{"compound": "Ir7Fe5(041)", "space_group": "Cmmm, no. 65", "method": "r2SCAN", "surface energy σ [J/m²]": 2.5}